| Compound | Space group | Method | Result |
|---|---|---|---|
| PdCa2O4 | #55 | GW (G0W0@r2SCAN) | theoretical E_g (direct) 2.79 eV; Z(VBM) 0.73; CBM quasiparticle weight Z 0.74; theoretical fundamental gap including spin–orbit effects 2.53 eV; theoretical minimum direct band gap with spin-orbit coupling 2.79 eV |
| CaSrBa2Se4 | #10 | r2SCAN+rVV10 | theoretical E_g (direct) 2.29 eV |